First-principles data

crystal	space group	functional	calculated lowest direct bandgap [eV]
FeSr2H6	Fm-3m	hybrid DFT (HSE06)	3.80